Simulation summary

When BaPdSi (P213) is calculated with r2SCAN, the unit cell volume (Z = 4) is 301.0 Å³. We ran r²SCAN+rVV10 on La2SnTe (R-3m) and found that its unit cell volume (hexagonal axes) is 420.2 Å³ and its number of atoms in the cell is 12.